Simulation summary

NaSn(HPO4)F in #14 by the RPA on parting layers (on PBEsol's orbitals, with r2SCAN+rVV10's spacing and relaxation) => RPA exfoliation energy 25.3 meV/Å²
AlCl3 in #12 by the RPA on parting layers (on PBEsol's orbitals, with r2SCAN+rVV10's spacing and relaxation) => RPA exfoliation energy 9.4 meV/Å²